formula, symmetry, functional, remark, result
Sr2OsRhO6, R-3, OFR2, another spin order may be lower, magnetic moment 2.90 μB per formula unit
trigonal Zr2Y2Ba3Si16N28, "P3m1, #156", DFT-r2SCAN, -, net moment per formula unit 0.00 μB
Nb6Ni8Sn9, F-43m, DFT-r2SCAN, -, total moment μ_tot 0.00 μB per formula unit
EuCa2Sn4, Immm, DFT-r2SCAN, another spin order may be lower, net moment per formula unit 7.04 μB
L12 GaFe3, -, DFT-PBE, -, magnetic moment 6.99 μB per formula unit
Sc8BiSb5, I-4, DFT-r2SCAN, -, net moment 5.90 μB/formula unit
tetragonal Pt4PdMg4, "I4/mmm, #139", DFT-r2SCAN, -, magnetic moment 0.00 μB/formula unit
monoclinic Ga3Ba3N5, "C2/c, #15", DFT-HSE06, -, net magnetic moment 0.00 μB/formula unit
cubic MnAl3, "Pm-3m, #221", DFT (LDA), other calculations of this phase find no net moment, total magnetic moment 1.92 μB per formula unit
tetragonal Co3PtFe2Re4, "P4mm, #99", DFT-r2SCAN, another spin order may be lower, total spin moment 9.64 μB per formula unit
cubic Rb2GeF6, Fm-3m, r²SCAN+rVV10, -, total magnetic moment 0.00 μB per formula unit
Ni3AgN, Pm-3m, r²SCAN+rVV10, -, net moment 1.18 μB/formula unit
trigonal SnGa2S4, "P3m1, #156", r²SCAN+rVV10, -, total magnetic moment 0.00 μB/formula unit
orthorhombic RhTe3, "Pnnm, #58", r²SCAN+rVV10, -, total magnetic moment 0.00 μB per formula unit
tetragonal InLiI2, "I4_1/amd, #141", r²SCAN+rVV10, -, total magnetic moment 0.00 μB per formula unit
tetragonal GaMnGe, "P4/nmm, #129", DFT-r2SCAN, other calculations of this phase find no net moment, magnetic moment 3.08 μB per formula unit